{"formula": "Ni3ZnB2", "sg": "C2/m", "xc": "r2SCAN meta-GGA", "unit cell volume [Å³]": 220.3, "number of formula units Z": 4, "volume per atom [Å³]": 9.180}
{"formula": "NaLi2YP2", "sg": "P-3m1", "xc": "DFT (PBEsol)", "unit cell volume (Z = 1) [Å³]": 103.3, "volume per atom [Å³]": 17.22}
{"formula": "TiV4W", "sg": "F-43m", "xc": "OFR2", "unit cell volume [Å³]": 339.1, "number of formula units Z": 4}
{"formula": "CsRbBr2F2", "sg": "I4mm", "xc": "r2SCAN meta-GGA", "unit cell volume [Å³]": 347.4, "number of formula units Z": 2}
{"formula": "GeZr2O6", "sg": "Immm", "xc": "DFT-LDA", "unit cell volume [Å³]": 181.8, "number of formula units Z": 2, "volume per atom [Å³]": 10.10}
{"formula": "K4H3(BH4)", "sg": "R3m", "xc": "r2SCAN+rVV10", "unit cell volume (hexagonal axes) [Å³]": 622.8, "number of formula units Z": 3}
{"formula": "RbKAgAs", "sg": "P21/m", "xc": "PET-OMAD-S+D3(BJ) (machine-learned potential)", "unit cell volume [Å³]": 224.4, "number of atoms in the cell": 8}
{"formula": "Mo3Zn2C", "sg": "P4132", "xc": "r2SCAN meta-GGA", "unit cell volume (Z = 4) [Å³]": 316.1}